Calculated properties

Crystal	Symmetry	Theory	Result
Rb2K2BeAsP	R3m	HSE06	volume of the unit cell (hexagonal axes) 749.2 Å³; number of formula units Z 3
MgTcC2	R-3m	revTPSS	volume of the unit cell (hexagonal axes, 12 atoms) 124.1 Å³
Cd4S3Te	Cmmm	LDA	volume of the unit cell (16 atoms) 331.1 Å³; volume per atom 20.69 Å³
Bi2IrTe5	I4/mmm	r2SCAN+rVV10	volume of the unit cell 468.0 Å³; number of atoms in the cell 16
In2B2SbP3	Fmm2	PET-OMat-S (machine-learned potential)	volume of the unit cell (Z = 4) 636.9 Å³
InPSTe2	Imm2	r²SCAN	volume of the unit cell 559.6 Å³; number of atoms in the cell 20
Nb4SnB3	P63/mmc	r²SCAN	volume of the unit cell (16 atoms) 229.1 Å³
Ag2TaNbO6	R-3	MACE-MPA-0+D3(BJ) (machine-learned potential)	volume of the unit cell (hexagonal axes, 30 atoms) 369.3 Å³
Pb2SnSTe2	Imm2	optPBE-vdW	volume of the unit cell (Z = 2) 389.6 Å³; volume per atom 32.47 Å³
YSc2In2N5	I4mm	PBEsol	volume of the unit cell (20 atoms) 248.9 Å³; volume per atom 12.45 Å³
HfZrSn2Se8	P-1	vdW-DF2	volume of the unit cell (12 atoms) 352.2 Å³; volume per atom 29.35 Å³
BaCuTeF	P4/nmm	LDA	volume of the unit cell 170.9 Å³; number of atoms in the cell 8
AlB5N6	P-6m2	revPBE+D3(BJ)	volume of the unit cell (12 atoms) 116.3 Å³
Fe2CoAl2B2	Cmmm	r²SCAN	volume of the unit cell (14 atoms) 137.8 Å³; volume per atom 9.840 Å³
Fe2CoNi	P4/mmm	PET-OMat-S (machine-learned potential)	volume of the unit cell (8 atoms) 91.59 Å³
LaNi2Ge2	I4/mmm	MACE-MPA-0 (machine-learned potential)	volume of the unit cell 175.4 Å³; number of formula units Z 2
KBC	P63/mmc	r2SCAN+D3(BJ)	volume of the unit cell (6 atoms) 68.19 Å³; volume per atom 11.36 Å³
Sr8Ca15YSb16	Cm	HSEsol	volume of the unit cell (80 atoms) 2818 Å³; volume per atom 35.23 Å³
SnGe3Te4	Pm-3m	r2SCAN+rVV10	volume of the unit cell (8 atoms) 221.0 Å³; volume per atom 27.62 Å³
TaNi	Pmma	AM05	volume of the unit cell 55.24 Å³; number of formula units Z 2
MnV2O5	P-1	PBE+U	volume of the unit cell (16 atoms) 203.5 Å³
RbCl2F	P4/mmm	vdW-DF-C09	volume of the unit cell (4 atoms) 103.2 Å³
Rb2ZrCl6	R-3	PET-MAD-S 1.6+D3(BJ) (machine-learned potential)	volume of the unit cell (hexagonal axes, Z = 3) 771.3 Å³
Tl2Ag3InTe4	Pmn21	PBEsol	volume of the unit cell 571.2 Å³; number of formula units Z 2; volume per atom 28.56 Å³
L11 NiCu	R-3m	EAM (force field)	volume of the unit cell (hexagonal axes) 67.95 Å³; number of atoms in the cell 6
GaAlSb2	C2/m	r²SCAN	volume of the unit cell 186.1 Å³; number of formula units Z 2
KMgRuCl6	P312	r2SCAN+rVV10	volume of the unit cell 233.8 Å³; number of atoms in the cell 9
Zr3O	R-3c	r²SCAN	volume of the unit cell (hexagonal axes, Z = 6) 431.8 Å³
AlGa3SbAs3	Pm	r²SCAN	volume of the unit cell 193.9 Å³; number of atoms in the cell 8
Mo3S3SeTe2	Cm	r2SCAN+D3(BJ)	volume of the unit cell 376.6 Å³; number of atoms in the cell 18
Y2CrMoO6	P21/c	r²SCAN	volume of the unit cell (Z = 2) 231.0 Å³
RuSi2	Fm-3m	optB88-vdW	volume of the unit cell 185.5 Å³; number of atoms in the cell 12